Calculated properties

At the r2SCAN level, PdAsSe (P21/c) shows a permittivity at 633 nm (ε1) of 5.1 and a permittivity at 633 nm (ε2) of 18.

At the r2SCAN level, Ca3Au4Al4 (Immm) shows a permittivity at 633 nm (ε1) of -6.3 and a permittivity at 633 nm (ε2) of 13.

According to r2SCAN, Nb5B2S2 (Cmce) has a permittivity at 633 nm (ε1) of 2.8 and a permittivity at 633 nm (ε2) of 20.

According to r2SCAN+U, A-site-ordered perovskite YCu3Mn4O12 (Im-3) has a permittivity at 633 nm (ε1) of 6.5 and a permittivity at 633 nm (ε2) of 4.1.

According to r2SCAN, Pr6Mg23C (Fm-3m) has a permittivity at 633 nm (ε1) of -9.4 and a permittivity at 633 nm (ε2) of 24.

At the r2SCAN level, ZrPdPt4 (Cmcm) shows a permittivity at 633 nm (ε1) of 0.84 and a permittivity at 633 nm (ε2) of 25.

At the r2SCAN level, ErPdAs (Pnma) shows a permittivity at 633 nm (ε1) of 16 and a permittivity at 633 nm (ε2) of 18.

At the r2SCAN level, YCu2GaAl (P4/nmm) shows a permittivity at 633 nm (ε1) of -8.1 and a permittivity at 633 nm (ε2) of 7.9.

According to r2SCAN, YRuRhSn (F-43m) has a permittivity at 633 nm (ε1) of 2.4 and a permittivity at 633 nm (ε2) of 16.

According to r2SCAN, VRuRhGa (P4mm) has a permittivity at 633 nm (ε1) of 13 and a permittivity at 633 nm (ε2) of 28.

At the r2SCAN+rVV10 level, CsVSe3 (C2221) shows a permittivity at 633 nm (ε1) of 3.6 and a permittivity at 633 nm (ε2) of 8.6.

At the r2SCAN level, YCu2GeSi (I4mm) shows a permittivity at 633 nm (ε1) of -0.15 and a permittivity at 633 nm (ε2) of 18.

At the r2SCAN+rVV10 level, Y2SnAs (R-3m) shows a permittivity at 633 nm (ε1) of 2.9 and a permittivity at 633 nm (ε2) of 10.

According to r2SCAN, CaCu2GaGe (Imm2) has a permittivity at 633 nm (ε1) of 2.0 and a permittivity at 633 nm (ε2) of 14.